r²SCAN+rVV10 run on Br6InK3Rb2 (space group C2/m) finished: E_hull = 21 meV/atom, E_coh = 3.09 eV/atom, density = 3.33 g/cc
r²SCAN shifted to the HSE06 gap run on F4PdRb2 (space group P4/mmm) finished: absorption threshold for vertical transitions at α = 1 μm⁻¹ = 6.81 eV, calculated E_onset − Eg = 2.97 eV, absorption threshold for vertical transitions at α = 10 μm⁻¹ = 6.94 eV, 589 nm absorption coefficient due to k-conserving transitions = 0.00 per μm, ideal solar cell efficiency η (thickness L = 0.5 μm, direct absorption) = 0.0 %
HSE06+BSE run on F2H4O2Zn (space group C2/m) finished: Eb (lowest direct exciton) = 1.367 eV, E_opt (first bright exciton) = 5.614 eV, index of refraction at 589 nm (excitons included) = 1.558
TM run on Ge6Se3SnTe4 (space group R3m) (remark: doubtful: it includes the strain energy of another functional's geometry) finished: ΔHf = -0.14 eV/atom
HSE06 run on MnPt2Se6, Va_Pt^{0} in a sheet, supercell size: 27 atoms (remark: doubtful) finished: CBM depth below vacuum = 4.95 eV
HSE06 run on CaF8Li2Rh (space group Cmmm) finished: maximum absolute site-projected moment within Rh spheres = 0.59 μ_B
r²SCAN+rVV10 run on Bi2Br9Cs3 perovskite, (0001)-oriented surface, CsBr3-terminated, with Bi beneath finished: change in distance of the outermost Br atoms from the slab midplane on relaxation = -0.02 Å, change in distance of the outermost Cs atoms from the slab midplane on relaxation = -0.31 Å
r2SCAN run on Ac3Os (space group C2/m) finished: ΔHf = -0.10 eV/atom